Crystal, Space group, Method, Lowest direct r2SCAN+G0W0 bandgap [eV], Lowest direct bandgap relative to the fundamental bandgap (one-shot GW from r2SCAN) [eV]
beta-SrCN2, R-3m, G0W0@r2SCAN, 6.48, 0.97